Simulation summary

Sr3ScRhO6 (space group R-3c) by r2SCAN => isochoric specific heat at 298 K 0.441 J/(g K)
AgCoPO$_{4}$ (space group No. 2) by r2SCAN+U => isochoric specific heat at 298 K 0.476 J/(g K)
CaFe$_{2}$Ti$_{2}$(PO$_{4}$)$_{6}$ (space group No. 146) by r2SCAN+U => isochoric specific heat at 298 K 0.702 J/(g K)
strontium trisulfide (SrS$_{3}$) (space group No. 113) by r2SCAN => isochoric specific heat at 298 K 0.493 J/(g K)
Mg$_{2}$TiSnO$_{6}$ (space group No. 146) by r2SCAN => isochoric specific heat at 298 K 0.592 J/(g K)
Li2SiO3 (space group Cmc21) by r2SCAN => isochoric specific heat at 298 K 1.08 J/(g K)
Sr3As2 (space group P-3m1) by r2SCAN+rVV10 => isochoric specific heat at 298 K 0.294 J/(g K)
antifluorite Mg2Ge (space group Fm-3m) by r2SCAN => isochoric specific heat at 298 K 0.569 J/(g K)
aluminate sodalite Ca$_{4}$Al$_{6}$O$_{12}$S by r2SCAN => isochoric specific heat at 298 K 0.738 J/(g K)
monoclinic GaAlO$_{3}$ by r2SCAN => isochoric specific heat at 298 K 0.586 J/(g K)
B4 zinc monoxide by r2SCAN => isochoric specific heat at 298 K 0.490 J/(g K)
SrAgP (space group No. 194) by r2SCAN => isochoric specific heat at 298 K 0.315 J/(g K)
Ca$_{2}$CrO$_{4}$Cl (space group No. 57) by r2SCAN+U => isochoric specific heat at 298 K 0.682 J/(g K)
dihydrogen sulfide (H$_{2}$S) (space group No. 57) by r2SCAN+rVV10 => isochoric specific heat at 298 K 1.32 J/(g K)
PS$_{2}$ (space group No. 5) by r2SCAN+rVV10 => isochoric specific heat at 298 K 0.672 J/(g K)
BaMg3GeN4 (space group Cm) by r2SCAN => isochoric specific heat at 298 K 0.505 J/(g K)